{"formula": "Rb2CuVS4", "sg": "Fddd", "xc": "r²SCAN+rVV10", "cell volume [Å³]": 1657, "number of formula units Z": 8}
{"formula": "SnGeBi2Se5", "sg": "Cm", "xc": "PBEsol", "unit-cell volume (Z = 2) [Å³]": 498.1}